When a neutral Mg vacancy in Ca5Mg in P4/mmm (24-atom cell, Ca-rich) is calculated with TM (remark: doubtful: it includes the strain energy of another functional's geometry), the ΔE<sub>f</sub> is 0.79 eV. When a neutral O vacancy in CaIrO4 in P21 (site 2a at 0.35 0.71 0.8, O-rich) is calculated with DFT (r2SCAN), the ΔE<sub>f</sub> is 1.79 eV. When a neutral O monovacancy (V<sub>O</sub>) in Sr<sub>3</sub>Sn<sub>2</sub>O<sub>7</sub> in Cmcm, orthorhombic (O-rich chemical potential, lattice site 4c, frac. coords. [0, 0.68, 0.25]) is calculated with DFT (r2SCAN), the ΔE<sub>f</sub> is 4.63 eV. When neutral interstitial O (O<sub>i</sub>) in Mg<sub>2</sub>RhIn<sub>3</sub> in Pmma, orthorhombic (24-atom supercell, referenced to the pure elements) is calculated with hybrid DFT (HSE06) (remark: doubtful: it includes the strain energy of another functional's geometry), the ΔE<sub>f</sub> is -1.16 eV. When neutral antisite Rh on the Ge sublattice (Rh<sub>Ge</sub>) in CaRh<sub>2</sub>GaGe in I4mm, tetragonal (25-atom supercell, referenced to the pure elements) is calculated with hybrid DFT (HSE06) (remark: doubtful: it includes the strain energy of another functional's geometry), the ΔE<sub>f</sub> is 2.27 eV. When a neutral Mo vacancy in Y2MoO6 in C2/c (Mo-rich) is calculated with DFT (r2SCAN), the ΔE<sub>f</sub> is 12.68 eV. When a neutral S monovacancy (V<sub>S</sub>) in RuPS in P2<sub>1</sub>/c, monoclinic (S-rich growth conditions) is calculated with DFT (r2SCAN), the ΔE<sub>f</sub> is 3.92 eV. We ran hybrid DFT (HSE06) on a neutral vanadium monovacancy (v<sub>V</sub>) (next to 4 Ru and 4 V) in TaV<sub>2</sub>Ru in F-43m, cubic (32-atom supercell, referenced to the pure elements) (remark: doubtful: it includes the strain energy of another functional's geometry) and found that its ΔE<sub>f</sub> is 4.24 eV. We ran DFT (r2SCAN) on a neutral Au monovacancy (V<sub>Au</sub>) (site 2 of 7) in SrPtAu<sub>11</sub> in P-1, triclinic (26-atom supercell, referenced to the pure elements) and found that its ΔE<sub>f</sub> is 0.81 eV. We ran r2SCAN+rVV10 on neutral interstitial O (O<sub>i</sub>) in Sc<sub>3</sub>Pd<sub>2</sub>Ni in P4/mmm, tetragonal (24-atom supercell, referenced to the pure elements) and found that its ΔE<sub>f</sub> is -3.35 eV. We ran r2SCAN+SOC on neutral interstitial N (N<sub>i</sub>) in TiHf<sub>5</sub>C<sub>5</sub>N in P2/m, monoclinic (24-atom supercell, referenced to the pure elements) (remark: doubtful: it includes the strain energy of another functional's geometry) and found that its ΔE<sub>f</sub> is 3.14 eV. We ran DFT (r2SCAN) on a neutral Y-on-Mo antisite in Y3MoC3 in Cmcm (28-atom cell, from the pure elements) and found that its ΔE<sub>f</sub> is 2.39 eV. We ran PET-OMAD-S (machine-learned potential) on neutral interstitial C (C<sub>i</sub>) in K<sub>3</sub>HfTa<sub>2</sub>O<sub>9</sub> in P-3m1, trigonal (45-atom supercell, referenced to the pure elements) and found that its ΔE<sub>f</sub> is -0.14 eV. When neutral interstitial H (H<sub>i</sub>) in Zr<sub>6</sub>AuBi<sub>2</sub> in P31m, trigonal (27-atom supercell, referenced to the pure elements) is calculated with hybrid DFT (HSE06) (remark: doubtful: it includes the strain energy of another functional's geometry), the ΔE<sub>f</sub> is -0.63 eV. When neutral interstitial B (B<sub>i</sub>) in Hf<sub>5</sub>Te<sub>8</sub> in C2/m, monoclinic (supercell size: 26 atoms, chemical potential limit: Hf-rich) is calculated with DFT (PBEsol), the ΔE<sub>f</sub> is 1.84 eV. When neutral antisite Po on the Zn sublattice (Po<sub>Zn</sub>) in zinc polonide in F-43m, cubic (supercell size: 32 atoms, chemical potential limit: Po-rich) is calculated with PET-MAD-S 1.6 (machine-learned potential), the ΔE<sub>f</sub> is 1.32 eV.